Computed values

According to r²SCAN, Hf2ON2 (C2) has a unit cell volume of 502.0 Å³ and a number of formula units Z of 8.

At the r²SCAN level, ErMoAl4Ge2 (R-3m, #166) shows a unit cell volume (hexagonal axes, Z = 3) of 462.7 Å³.

At the GGA-PBEsol level, NaLiTa2O6 (R3, #146) shows a unit cell volume (hexagonal axes) of 339.9 Å³ and a number of formula units Z of 3.

According to HSE, YBiV2O8 (I-4m2) has a unit cell volume of 330.2 Å³ and a number of formula units Z of 2.

According to HSE, gallium arsenate (GaAsO4) (C222_1, #20) has a unit cell volume of 380.4 Å³ and a number of atoms in the cell of 24.

According to r²SCAN, potassium lutetium double molybdate (KLuMo2O8) (Pbcn, #60) has a unit cell volume of 730.1 Å³, a number of atoms in the cell of 48 and a volume per atom of 15.21 Å³.

According to HSEsol, GaAlSb2 (R3m, #160) has a unit cell volume (hexagonal axes, 12 atoms) of 341.0 Å³ and a volume per atom of 28.42 Å³.

According to HSE, CdZnSSe (P3m1, #156) has a unit cell volume (12 atoms) of 292.0 Å³.

According to r2SCAN+rVV10, BiMoSbSe5 (P1, #1) has a unit cell volume of 2084 Å³ and a number of atoms in the cell of 80.

At the MS2 level, spinel zinc gallate (Fd-3m, #227) shows a unit cell volume of 579.6 Å³ and a number of atoms in the cell of 56.

According to PET-MAD-S 1.6+D3(BJ) (machine-learned potential), Zn2Cl3Br (P3m1, #156) has a unit cell volume of 131.3 Å³ and a number of atoms in the cell of 6.

At the r²SCAN level, NaCl-type yttrium antimonide shows a unit cell volume (Z = 4) of 239.3 Å³.

According to GGA-PBEsol, NiS2 (Pnnm) has a unit cell volume of 86.43 Å³ and a number of atoms in the cell of 6.

According to r²SCAN, BaSnZr2O6 (Pmm2) has a unit cell volume of 147.8 Å³ and a number of atoms in the cell of 10.

According to GGA-PBEsol, Sr2MnNiO6 (P4/mmm, #123) has a unit cell volume of 107.7 Å³ and a number of formula units Z of 1.

At the r²SCAN level, Hf3PbC2 (P6_3/mmc, #194) shows a unit cell volume (Z = 2) of 192.8 Å³.